Simulation summary

| Formula | Theory | Remark | Result |
|---|---|---|---|
| Li3NbO4(110) (I-43m) deposited on LaYO3(100) (Pnma) | r2SCAN+rVV10 | - | work of separation 1.02 J/m²; minimum interfacial distance 1.82 angstrom; interfacial dipole energy -0.32 eV |
| bilayer of LiAuI4 | r2SCAN+rVV10 | - | work of separation 0.256 J/m²; shear stiffness 17.0 GPa/nm; gap between the layers' outermost nuclei 2.86 angstrom |
| Pd-ended delafossite-type PdCoO2(0001)–Ru(0001) interface | r2SCAN+rVV10 | - | work of separation 4.91 J/m²; work of adhesion Wad (at most 2γ_metal) 4.91 J/m²; Young's contact angle 59 °; interfacial separation 2.25 angstrom |
| LaGa2(0001) (P6/mmm) deposited on BiF3(100) (Pnma) | r2SCAN+rVV10 | this method failed a lab check: work of separation | work of separation 3.44 J/m² |
| Nb3B2(100) (P4/mbm) deposited on RuAl(110) (Pm-3m) | r2SCAN+rVV10 | - | work of separation 4.37 J/m²; minimum interfacial distance 2.21 angstrom; work function of Nb3B2 minus that of RuAl -0.821 eV |
| CsCl(110) (Pm-3m) deposited on BaMgF4(010) (Cmc21) | r2SCAN+rVV10 | - | work of separation 0.619 J/m²; minimum interfacial distance 2.85 angstrom; interfacial dipole energy -0.984 eV |
| MgGeAs2(100) (I-42d) deposited on Al2O3(100) (C2/m) | r2SCAN+rVV10 | - | work of separation 0.478 J/m²; minimum interfacial distance 2.02 angstrom; interfacial dipole energy 0.192 eV |
| AlGaAs2(112) (P-4m2) [zincblende (110)] deposited on WS2(0001) (P63/mmc) | r2SCAN+rVV10 | - | work of separation 0.25 J/m²; minimum interfacial distance 3.39 angstrom; interfacial dipole energy -0.03 eV |
| Ag2SiS3(001) (P21/c) deposited on TaON(11-1) (P21/c) | r2SCAN+rVV10 | - | work of separation 0.508 J/m²; minimum interfacial distance 2.25 angstrom; interfacial dipole energy 0.0213 eV |
| CuCl(110) (F-43m) deposited on Y3TaO7(100) (C2221), lattice match 2 | r2SCAN+rVV10 | - | work of separation 0.717 J/m²; minimum interfacial distance 1.83 angstrom; interfacial dipole energy 1.77 eV |
| Pnnm Zr2Se(010) on Fm-3m Cu(110) | r2SCAN+rVV10 | - | work of separation 2.85 J/m²; minimum interfacial distance 2.60 angstrom; work function of Zr2Se minus that of Cu -0.749 eV |
| ThSe(100) (Fm-3m) deposited on ScAlO3(100) (Pnma) | r2SCAN+rVV10 | this method failed a lab check: work of separation | work of separation 1.18 J/m² |